r2SCAN with HSE06 band edges run on Pt deposited on BP(110) (remark: this method failed a lab check: a barrier's change between two contacts on one III–V crystal; this method failed a lab check: a barrier's change between two nitrides or other such compounds on Si or Ge) finished: Schottky barrier to the conduction band = 1.24 eV, Schottky barrier to the valence band = 0.703 eV
r2SCAN+rVV10 with HSE06 band edges run on delafossite PtCoO2(01-12) on top of monoclinic ZrO2(11-1) (remark: this method failed a lab check: a barrier's change between two metals on one substrate) finished: Schottky barrier to the conduction band = 2.12 eV, Schottky barrier to the valence band = 3.09 eV
r2SCAN+rVV10 with HSE06 band edges run on ML SnSe/AuIn2(111) (remark: this method failed a lab check: a barrier's change between two contacts, against spectra) finished: Schottky barrier to the conduction band = 0.656 eV, Schottky barrier to the valence band = 0.889 eV
r2SCAN+rVV10 with HSE06 band edges run on cubic ScPt3(100) on top of rhombohedral Al2O3(0001), lattice match 2 (remark: this method failed a lab check: a barrier's change between two metals on one substrate) finished: Schottky barrier to the conduction band = 4.38 eV, Schottky barrier to the valence band = 3.82 eV
r2SCAN+rVV10 with HSE06 band edges run on P42/mnm RuO2(101) on C2/c CaAl4O7(100) (remark: this method failed a lab check: a barrier's change between two metals on one substrate) finished: Schottky barrier to the conduction band = 3.55 eV, Schottky barrier to the valence band = 2.33 eV
r2SCAN with HSE06 band edges run on Zr5Ge3 deposited on GaN(0001) (remark: this method failed its lab check) finished: Schottky barrier to the conduction band = 0.80 eV, Schottky barrier to the valence band = 2.35 eV
r2SCAN+rVV10 with HSE06 band edges run on Sn(100) on Zr-ended SrZrO3(101) (orthorhombic perovskite structure) finished: Schottky barrier to the conduction band = 1.66 eV
r2SCAN+rVV10 with HSE06 band edges run on monolayer h-BN on TiC(100) finished: Schottky barrier to the conduction band = 3.016 eV, Schottky barrier to the valence band = 2.605 eV
r2SCAN+rVV10 with HSE06 band edges run on Ta3N5(011) with a Rh(111) overlayer finished: Schottky barrier to the conduction band = 0.44 eV
r2SCAN+rVV10 with HSE06 band edges run on fcc Au(110) on top of cubic La2O3(110) (remark: this method failed a lab check: a barrier's change between two metals on one substrate) finished: Schottky barrier to the conduction band = 2.28 eV, Schottky barrier to the valence band = 2.63 eV
r2SCAN+rVV10 with HSE06 band edges run on ML MoSe2/VS2 (remark: this method failed a lab check: a barrier's change between two contacts, against spectra) finished: Schottky barrier to the conduction band = 1.48 eV, Schottky barrier to the valence band = 0.327 eV
r2SCAN+rVV10 with HSE06 band edges run on cubic HoTl(111) on top of tetragonal GeO2(101) (remark: this method failed a lab check: a barrier's change between two metals on one substrate; 4f levels left out) finished: Schottky barrier to the conduction band = 0.09 eV, Schottky barrier to the valence band = 3.66 eV